Simulation summary

Compound	Symmetry	Case	Method	Remark	Result
α-sodium antimony disulfide	-	free holes	HSE06 + SOC	-	Seebeck coefficient at 300 K (doping 1e+18 per cm³) 384 μV/K; Seebeck coefficient at 300 K (doping 1e+19 per cm³) 196 μV/K; Seebeck coefficient at 300 K (doping 1e+20 per cm³) 63 μV/K
CaHfGe2O7	C2	electrons	r2SCAN + SOC	-	Seebeck coefficient at 300 K (doping 1e+18 per cm³) -394 μV/K; Seebeck coefficient at 300 K (doping 1e+19 per cm³) -204 μV/K; Seebeck coefficient at 300 K (doping 1e+20 per cm³) -64 μV/K
Ba5Zn2(BO3)4F2	C2/c	holes	HSE06 + SOC	The holes are so heavy that they may hop rather than move in bands, which the calculation assumes	Seebeck coefficient at 300 K (doping 1e+18 per cm³) 704 μV/K; Seebeck coefficient at 300 K (doping 1e+19 per cm³) 506 μV/K; Seebeck coefficient at 300 K (doping 1e+20 per cm³) 307 μV/K; Seebeck coefficient at 300 K (doping 1e+21 per cm³) 101 μV/K
BaCuFSe	P4/nmm, #129	free holes	HSE06 + SOC	-	Seebeck coefficient at 300 K (doping 1e+18 per cm³) 531 μV/K; Seebeck coefficient at 300 K (doping 1e+19 per cm³) 334 μV/K; Seebeck coefficient at 300 K (doping 1e+20 per cm³) 148 μV/K; Seebeck coefficient at 300 K (doping 1e+21 per cm³) 54 μV/K
AsO₈VY₂	I4̄m2, #119	free holes	HSE06 + SOC	-	Seebeck coefficient at 300 K (doping 1e+18 per cm³) 701 μV/K; Seebeck coefficient at 300 K (doping 1e+19 per cm³) 503 μV/K; Seebeck coefficient at 300 K (doping 1e+20 per cm³) 307 μV/K; Seebeck coefficient at 300 K (doping 1e+21 per cm³) 140 μV/K
Mg₅Pd₁₀Si₁₆	F4̄3m, #216	free holes	r2SCAN + SOC	The undoped crystal's own electrons and holes change the coefficient by 10 μV/K or more up to 10²¹ per cm³ at 300 K, up to 10²¹ at 600 K and up to 10²¹ at 900 K, and the second set's often at heavier doping and lower temperature too. Those values, of which some even have their sign reversed, hang on the overlap, and on giving electrons and holes the same relaxation time. HSE06 gives these bands no gap	Seebeck coefficient at 300 K (doping 1e+18 per cm³) -73 μV/K; Seebeck coefficient at 300 K (doping 1e+19 per cm³) -73 μV/K; Seebeck coefficient at 300 K (doping 1e+20 per cm³) -70 μV/K; Seebeck coefficient at 300 K (doping 1e+21 per cm³) 51 μV/K
Ag₅F₂S₄V	Amm2, #38	free holes	r2SCAN + SOC	The undoped crystal's own electrons and holes change the coefficient by 10 μV/K or more up to 10¹⁹ per cm³ at 600 K and up to 10²⁰ at 900 K, and the second set's often at heavier doping and lower temperature too. Those values hang on the gap, and on giving electrons and holes the same relaxation time. r2SCAN usually makes a gap too narrow. HSE06 gives these bands a gap of 1.10 eV	Seebeck coefficient at 300 K (doping 1e+18 per cm³) 632 μV/K; Seebeck coefficient at 300 K (doping 1e+19 per cm³) 434 μV/K; Seebeck coefficient at 300 K (doping 1e+20 per cm³) 239 μV/K; Seebeck coefficient at 300 K (doping 1e+21 per cm³) 72 μV/K
In7GeIrO8	F-43m	electrons	HSE06 + SOC	-	Seebeck coefficient at 300 K (doping 1e+18 per cm³) -261 μV/K; Seebeck coefficient at 300 K (doping 1e+19 per cm³) -99 μV/K; Seebeck coefficient at 300 K (doping 1e+20 per cm³) -27 μV/K
CuBO2	I-42d	electrons	r2SCAN + SOC	The undoped crystal's own electrons and holes change the coefficient by 10 μV/K or more up to 10¹⁸ per cm³ at 900 K, and the second set's often at heavier doping and lower temperature too. Those values hang on the gap, and on giving electrons and holes the same relaxation time. r2SCAN usually makes a gap too narrow. HSE06 gives these bands a gap of 2.85 eV	Seebeck coefficient at 300 K (doping 1e+18 per cm³) -413 μV/K; Seebeck coefficient at 300 K (doping 1e+19 per cm³) -222 μV/K; Seebeck coefficient at 300 K (doping 1e+20 per cm³) -73 μV/K
AlBLi₂O₄	P2₁/c, #14	free holes	r2SCAN + SOC	The holes are so heavy that they may hop rather than move in bands, which the calculation assumes	Seebeck coefficient at 300 K (doping 1e+18 per cm³) 787 μV/K; Seebeck coefficient at 300 K (doping 1e+19 per cm³) 589 μV/K; Seebeck coefficient at 300 K (doping 1e+20 per cm³) 390 μV/K; Seebeck coefficient at 300 K (doping 1e+21 per cm³) 189 μV/K
alpha-barium borate	-	free carriers (electrons)	HSE06 + SOC	-	Seebeck coefficient at 300 K (doping 1e+18 per cm³) -427 μV/K; Seebeck coefficient at 300 K (doping 1e+19 per cm³) -235 μV/K; Seebeck coefficient at 300 K (doping 1e+20 per cm³) -84 μV/K
AgCO2	P21/c	electrons	r2SCAN + SOC	-	Seebeck coefficient at 300 K (doping 1e+18 per cm³) -718 μV/K; Seebeck coefficient at 300 K (doping 1e+19 per cm³) -520 μV/K; Seebeck coefficient at 300 K (doping 1e+20 per cm³) -324 μV/K; Seebeck coefficient at 300 K (doping 1e+21 per cm³) -142 μV/K